First-principles data

rev-vdW-DF2 run on PdAuCuZn in No. 47 finished: cell volume V (4 atoms) = 57.68 Å³
PET-OMat-S (machine-learned potential) run on rhombohedral perovskite lanthanum aluminate finished: volume of the unit cell (hexagonal axes, Z = 6) = 334.2 Å³